Task: estimate the r2SCAN result for ZrRh4Zn3 [R-3m].
Answer: electrons per atom (filled shells, Zr 4d) 3.0, band centre from the Fermi level (filled shells, Zr 4d) -3.15 eV, electrons per atom (filled shells, Rh 4d) 8.6, band centre from the Fermi level (filled shells, Rh 4d) -2.34 eV, electrons per atom (filled shells, Zn 3d) 10 and band centre from the Fermi level (filled shells, Zn 3d) -6.92 eV

Q: What does r2SCAN give for monoclinic Mg₂PdZn₂ [C2/c, No. 15]?
A: The electrons per atom (filled shells, Pd 4d) is 9.6, the band centre from the Fermi level (filled shells, Pd 4d) is -3.32 eV, the electrons per atom (filled shells, Zn 3d) is 10 and the band centre from the Fermi level (filled shells, Zn 3d) is -7.59 eV.

Q: What does r2SCAN give for cubic HfCo₄Sn [F4̄3m, No. 216]?
A: The electrons per atom (filled shells, Hf 5d) is 3.3, the band centre from the Fermi level (filled shells, Hf 5d) is -3.09 eV, the electrons per atom (filled shells, Co 3d) is 7.8, the band centre from the Fermi level (filled shells, Co 3d) is -2.67 eV, the electrons per atom (filled shells, Sn 5s) is 1.3 and the band centre from the Fermi level (filled shells, Sn 5s) is -8.98 eV.

Q: What does r2SCAN give for UNi2P2 [I4/mmm]?
A: The electrons per atom (filled shells, U 6d) is 2.9, the electrons per atom (filled shells, U 5f) is 3.0, the band centre from the Fermi level (filled shells, U 5f) is -0.72 eV, the electrons per atom (filled shells, Ni 3d) is 8.9, the band centre from the Fermi level (filled shells, Ni 3d) is -2.48 eV and the electrons per atom (filled shells, P 3p) is 3.5.

Task: estimate the r2SCAN+rVV10 result for rhombohedral CsLiB₂Cl₈ [R3̄, No. 148].
Answer: electrons per atom (filled shells, Cs 5p) 6.0, band centre from the valence band top (filled shells, Cs 5p) -5.56 eV, electrons per atom (filled shells, B 2p) 2.1, electrons per atom (filled shells, Cl 3p) 5.3 and band centre from the valence band top (filled shells, Cl 3p) -1.60 eV

Task: estimate the r2SCAN+rVV10 result for monoclinic IrWTe₄ [Cm, No. 8].
Answer: electrons per atom (filled shells, Ir 5d) 7.9, band centre from the valence band top (filled shells, Ir 5d) -3.66 eV, electrons per atom (filled shells, W 5d) 5.1, band centre from the valence band top (filled shells, W 5d) -2.96 eV, electrons per atom (filled shells, Te 5s) 1.8 and band centre from the valence band top (filled shells, Te 5s) -11.91 eV

Task: estimate the r2SCAN+rVV10 result for orthorhombic thulium tritelluride (TmTe₃) [Cmcm, No. 63].
Answer: electrons per atom (filled shells, Tm 5d) 2.0, electrons per atom (filled shells, Te 5s) 1.8, band centre from the Fermi level (filled shells, Te 5s) -11.25 eV, electrons per atom (filled shells, Te 5p) 4.3 and band centre from the Fermi level (filled shells, Te 5p) -2.90 eV

Q: What does r2SCAN give for tetragonal LuIn₂Sn [P4/mmm, No. 123]?
A: The electrons per atom (filled shells, In 5p) is 2.0, the band centre from the Fermi level (filled shells, In 5p) is -3.67 eV, the electrons per atom (filled shells, Sn 5s) is 1.4, the band centre from the Fermi level (filled shells, Sn 5s) is -7.25 eV, the electrons per atom (filled shells, Sn 5p) is 2.5 and the band centre from the Fermi level (filled shells, Sn 5p) is -3.29 eV.